Boltzmann equation in PET-MAD, on a structure that the potential relaxed and DFT didn't gives cubic Ra6ThO8 in Fm-3m (temperature: 300) an average fractional linewidth Γ/ω at room temperature from the phonon BTE with an ML potential of 23.30 %.